Computed values

crystal  symmetry  system  method  remark  substitution energy [eV]
Ti3MoRh2 intermetallic  P-3m1, no. 164  Rh-site Ru (Ru_Rh) (next to 8 Ti), 1 in 12  BEEF-vdW  doubtful: it includes the strain energy of another functional's geometry  0.16
open-framework Si (Si24)  -  substitutional Nb atom (Nb_Si) (site 2 of 3), 1 in 36  HSE06  -  2.99
Nb2FeB2 (niobium iron boride)  P4/mbm, no. 127  Fe-site Pt (Pt_Fe), 1 in 6  r²SCAN  -  -0.12
Cu2AgPS4  I-42m, no. 121  Cu-site Hg (Hg_Cu), 1 in 8  r²SCAN  -  2.12
ordered CdS0.6Se0.4  C2, no. 5  Cd-site Cu (Cu_Cd) (site 1 of 3), 1 in 15  PET-OMat-S+D3(BJ) (machine-learned potential)  -  1.34
TiCu3Al2 intermetallic  P63/mmc, no. 194  Al-site In (In_Al), 1 in 12  LDA  doubtful: it includes the strain energy of another functional's geometry  0.86
Cs4SSe  R-3m  N substituting for S, 1 in 4  HSE06  doubtful: it includes the strain energy of another functional's geometry  5.80
NbS2 (niobium sulfide)  -  S-site As (As_S) in a sheet, 1 in 24  GAM  doubtful: it includes the strain energy of another functional's geometry  0.37
Au5In intermetallic  P4/mmm, no. 123  Au-site Ag (Ag_Au) (next to 9 Au and 1 In), 1 in 20  HSE06  -  -0.09
ZrSi2  C2/c  V substituting for Zr, 1 in 10  PBEsol  -  1.80
Bi2MnGeS6  R3, no. 146  Bi-site Sb (Sb_Bi) (site 1 of 2), 1 in 6  SevenNet-l3i5 (machine-learned potential)  not the ground state  0.29
B1 ZnO  -  Zn-site Rh (Rh_Zn), 1 in 16  PET-OMat-S (machine-learned potential)  -  2.88
SrWO4  C2/c  Ga substituting for W, 1 in 4  AM05  doubtful: it includes the strain energy of another functional's geometry  9.16
KMgTlSiTe4  I222  P substituting for Te, 1 in 16  r²SCAN  -  1.74
RuPtNi2Al4  P4/mmm  Cu substituting for Ni (site 1 of 2), 1 in 8  HSE06  -  0.94
HfZrTiN3 (hafnium zirconium titanium nitride)  P-6m2, no. 187  N-site C (C_N) (next to 3 Hf, 2 N and 3 Ti), 1 in 24  PBEsol  -  1.99